Calculated properties

- antiperovskite Ca$_{3}$PbO [#221]: MACE-MPA-0 (machine-learned potential) conventional cell volume 118.1 Å³, number of atoms in the cell 5